DFT results

compound	symmetry	method	result
TiMo3S6Te2	P3m1	DFT (LDA)	density of states within about 0.4 eV of the Fermi level 0.194 states/eV per atom
Ba3N2	#164	r2SCAN+rVV10	reflectance (450 nm) 24 %; reflectance (550 nm) 20 %; reflectance (633 nm) 24 %; reflectance (650 nm) 26 %